{"formula": "CoGeAsO6", "sg": "C2/c", "xc": "r2SCAN+U", "Neel temperature [K]": 91, "mean field temperature [K]": 118, "Curie Weiss temperature [K]": -86, "magnon bandwidth [meV]": 16, "fastest magnon speed [km/s]": 11, "slowest magnon speed [km/s]": 3.0}
{"formula": "Ca2MnTaO6 (calcium manganese tantalum oxide)", "sg": "P2_1/c", "xc": "r2SCAN+U", "Neel temperature [K]": 19, "mean field temperature [K]": 29, "Curie Weiss temperature [K]": -0.77, "magnon bandwidth [meV]": 6.1, "fastest magnon speed [km/s]": 2.2}